Formula, Space group, Case, Functional, Remark, Result
Cs2KAmCl6, "Fm-3m, #225", -, HSE, -, calculated bandgap 3.10 eV
C3Se2Cl4, P21/m, -, r2SCAN+rVV10, -, energy above the ground-state hull 258 meV atom⁻¹; cohesive energy 3.79 eV atom⁻¹; density ρ 2.93 g/cm3
LaMg3Cu, P21/m, -, r²SCAN, -, ρ × λ (worst axis) 28.3 ×10⁻¹⁶ Ω m²
Tl3Nd2TbTe6, "C2/m, #12", -, HSE, 4f levels left out, calculated bandgap 0.93 eV
B2Al3P2As3, R3m, -, GGA-PBEsol, -, bulk elastic modulus 92 GPa
Y4CoBi, P21/c, -, r²SCAN, -, density of states at the Fermi level 0.41 per eV per atom
Ga0.1Sb0.23Te0.27Se0.4 glass, -, -, r2SCAN+rVV10, a learned potential made the glass, density ρ 5.381 g/cm3; E 23.025 GPa; average bond length d_avg 2.651 angstrom; energy of formation -0.198 eV atom⁻¹
TaSeS, "R3m, #160", "R3m ordering, 25% unlike pairs", r2SCAN+D3(BJ), -, "N(E) within ~0.4 eV of E_F 0.618 states/eV per atom; E_rel (reference: R3m ordering, 15% unlike pairs) -7.908 meV atom⁻¹"
NiIr4Ga5, "P4/mmm, #123", Ir-193 Mossbauer data, r²SCAN, -, site-averaged isomer shift δ_IS (rel. to Ir metal) -1.17 mm/s
interface between crystalline Ni3Pt and amorphous Al2O3, -, -, r2SCAN with HSE06 band edges, a learned potential made the glass; doubtful, p-type barrier height 3.422 eV
CaPb(CO3)2, R-3, -, r²SCAN, -, energy above the ground-state hull 10 meV atom⁻¹; cohesive energy 5.67 eV atom⁻¹; density ρ 4.54 g/cm3; ΔH_f (incl. SOC) -1.918 eV atom⁻¹
In2Se2S, R3m, -, HSE, -, calculated bandgap 1.58 eV